{"formula": "orthorhombic NbVPd₄", "sg": "#47", "xc": "DFT-r2SCAN", "elastic constant (C44) [GPa]": 112, "elastic constant (C55) [GPa]": 45.8, "elastic constant (C66) [GPa]": 113}
{"formula": "La2ZnMnO6", "sg": "C2/m", "xc": "r²SCAN+U", "elastic constant (C44) [GPa]": 50.7, "elastic constant (C55) [GPa]": 79.0, "elastic constant (C66) [GPa]": 25.9, "elastic constant (C15) [GPa]": -19.0, "elastic constant (C25) [GPa]": -3.0, "elastic constant (C35) [GPa]": -12.9}
{"formula": "monoclinic BaGaSb₃", "sg": "#9", "xc": "r²SCAN+rVV10", "elastic constant (C44) [GPa]": 6.6, "elastic constant (C55) [GPa]": 12.2, "elastic constant (C66) [GPa]": 25.4, "elastic constant (C15) [GPa]": -1.9, "elastic constant (C25) [GPa]": -2.2, "elastic constant (C35) [GPa]": 1.4}
{"formula": "triclinic C₁₄H₁₆", "sg": "#2", "xc": "r²SCAN+rVV10", "elastic constant (C44) [GPa]": 5.4, "elastic constant (C55) [GPa]": 5.4, "elastic constant (C66) [GPa]": 6.8, "elastic constant (C14) [GPa]": 1.3, "elastic constant (C15) [GPa]": 1.3, "elastic constant (C16) [GPa]": -1.3}
{"formula": "tetragonal Ru₂MnAl", "sg": "#123", "xc": "DFT-r2SCAN", "elastic constant (C11) [GPa]": 350, "elastic constant (C12) [GPa]": 148, "elastic constant (C13) [GPa]": 153, "elastic constant (C33) [GPa]": 347, "elastic constant (C44) [GPa]": 162, "elastic constant (C66) [GPa]": 157}
{"formula": "monoclinic Mg₁₇PtAl₁₁", "sg": "#8", "xc": "DFT-r2SCAN", "elastic constant (C44) [GPa]": 38.1, "elastic constant (C55) [GPa]": 24.4, "elastic constant (C66) [GPa]": 24.8, "elastic constant (C15) [GPa]": -0.2, "elastic constant (C25) [GPa]": -4.8, "elastic constant (C35) [GPa]": 2.8}
{"formula": "C16H28N6O18P4Zn2", "sg": "P-1", "xc": "r²SCAN+rVV10", "elastic constant (C24) [GPa]": 12.1, "elastic constant (C25) [GPa]": -0.1, "elastic constant (C26) [GPa]": -5.6, "elastic constant (C34) [GPa]": 16.2, "elastic constant (C35) [GPa]": -3.1, "elastic constant (C36) [GPa]": -2.1}
{"formula": "orthorhombic Ca₂Ni₃Ge₂", "sg": "#51", "xc": "DFT-r2SCAN", "elastic constant (C11) [GPa]": 110, "elastic constant (C12) [GPa]": 64.3, "elastic constant (C13) [GPa]": 67.3, "elastic constant (C22) [GPa]": 182, "elastic constant (C23) [GPa]": 39.8, "elastic constant (C33) [GPa]": 126}
{"formula": "orthorhombic CsYZnSe₃", "sg": "#63", "xc": "r²SCAN+rVV10", "elastic constant (C11) [GPa]": 71.0, "elastic constant (C12) [GPa]": 16.3, "elastic constant (C13) [GPa]": 11.9, "elastic constant (C22) [GPa]": 38.2, "elastic constant (C23) [GPa]": 11.9, "elastic constant (C33) [GPa]": 86.5}
{"formula": "hexagonal ordered MoTe₀.₅Se₁.₅", "sg": "#187", "xc": "r²SCAN+rVV10", "elastic constant (C11) [GPa]": 171, "elastic constant (C12) [GPa]": 41.8, "elastic constant (C13) [GPa]": 11.5, "elastic constant (C33) [GPa]": 47.2, "elastic constant (C44) [GPa]": 16.0}
{"formula": "monoclinic Ag₂SiTe₃", "sg": "#9", "xc": "r²SCAN+rVV10 and r²SCAN", "elastic constant (C46) [GPa]": -4.4}
{"formula": "orthorhombic TaRh₂", "sg": "#62", "xc": "DFT-r2SCAN", "elastic constant (C44) [GPa]": 72.2, "elastic constant (C55) [GPa]": 43.3, "elastic constant (C66) [GPa]": 96.7}
{"formula": "orthorhombic Y₃Co₂Ge₃", "sg": "#63", "xc": "DFT-r2SCAN", "elastic constant (C11) [GPa]": 205, "elastic constant (C12) [GPa]": 67.5, "elastic constant (C13) [GPa]": 47.1, "elastic constant (C22) [GPa]": 164, "elastic constant (C23) [GPa]": 46.0, "elastic constant (C33) [GPa]": 196}
{"formula": "hexagonal Y₃CuAl₅", "sg": "#189", "xc": "DFT-r2SCAN", "elastic constant (C11) [GPa]": 142, "elastic constant (C12) [GPa]": 48.8, "elastic constant (C13) [GPa]": 56.8, "elastic constant (C33) [GPa]": 137, "elastic constant (C44) [GPa]": 87.6}
{"formula": "hexagonal Y₃Mg₃CuSn₂", "sg": "#189", "xc": "DFT-r2SCAN", "elastic constant (C11) [GPa]": 112, "elastic constant (C12) [GPa]": 28.1, "elastic constant (C13) [GPa]": 52.9, "elastic constant (C33) [GPa]": 95.5, "elastic constant (C44) [GPa]": 64.8}
{"formula": "monoclinic AgCuGa₂Te₂Se₂", "sg": "#5", "xc": "r²SCAN+rVV10", "elastic constant (C44) [GPa]": 28.2, "elastic constant (C55) [GPa]": 14.6, "elastic constant (C66) [GPa]": 30.5, "elastic constant (C15) [GPa]": 0.7, "elastic constant (C25) [GPa]": 0.8, "elastic constant (C35) [GPa]": 0.5}
{"formula": "rhombohedral Sc₃Pt₄", "sg": "#148", "xc": "DFT-r2SCAN", "elastic constant (C15) [GPa]": 1.2}
{"formula": "monoclinic TaTeSe", "sg": "#11", "xc": "r²SCAN+rVV10", "elastic constant (C44) [GPa]": 12.8, "elastic constant (C55) [GPa]": 13.1, "elastic constant (C66) [GPa]": 48.8, "elastic constant (C15) [GPa]": 2.8, "elastic constant (C25) [GPa]": -5.8, "elastic constant (C35) [GPa]": 4.0}
{"formula": "orthorhombic La₂ScZrPt₂", "sg": "#72", "xc": "DFT-r2SCAN", "elastic constant (C44) [GPa]": 13.0, "elastic constant (C55) [GPa]": 34.7, "elastic constant (C66) [GPa]": 12.6}
{"formula": "cubic Ba₃Ir₄In₄", "sg": "#217", "xc": "DFT-r2SCAN", "elastic constant (C11) [GPa]": 119, "elastic constant (C12) [GPa]": 64.1, "elastic constant (C44) [GPa]": 39.5}
{"formula": "SnSbAs2", "sg": "Cm", "xc": "r²SCAN+rVV10", "elastic constant (C11) [GPa]": 52.9, "elastic constant (C12) [GPa]": 30.4, "elastic constant (C13) [GPa]": 42.3, "elastic constant (C22) [GPa]": 129, "elastic constant (C23) [GPa]": 62.3, "elastic constant (C33) [GPa]": 95.4}
{"formula": "rhombohedral MgIn₂Se₄", "sg": "#166", "xc": "r²SCAN+rVV10", "elastic constant (C11) [GPa]": 73.4, "elastic constant (C12) [GPa]": 32.3, "elastic constant (C13) [GPa]": 15.5, "elastic constant (C33) [GPa]": 48.4, "elastic constant (C44) [GPa]": 10.2, "elastic constant (C14) [GPa]": -2.9}
{"formula": "orthorhombic Zr₃SiC", "sg": "#63", "xc": "DFT-r2SCAN", "elastic constant (C44) [GPa]": 104, "elastic constant (C55) [GPa]": 117, "elastic constant (C66) [GPa]": 128}
{"formula": "cubic Zr₂Ru₆B", "sg": "#225", "xc": "DFT-r2SCAN", "elastic constant (C11) [GPa]": 357, "elastic constant (C12) [GPa]": 197, "elastic constant (C44) [GPa]": 127}